DFT-r2SCAN predicts that La2Au3ZnIn4 (P-4m2) has an occupation n_3d per Zn atom of 10, an occupied Zn 3d band centre relative to E_F of -7.46 eV, an occupation n_5s per In atom of 1.2, an occupied In 5s band centre relative to E_F of -5.79 eV, an occupation n_5p per In atom of 2.4 and an occupied In 5p band centre relative to E_F of -2.71 eV.